Compound & Space group & Functional & Result \\
\hline
rhombohedral K$_3$YIr$_6$O$_{19}$ & R3, rhombohedral & r2SCAN & conventional cell volume (hexagonal axes, Z = 3) 1212 Å³ \\
orthorhombic NbGa & Cmcm, orthorhombic & r2SCAN & unit-cell volume (8 atoms) 131.8 Å³ \\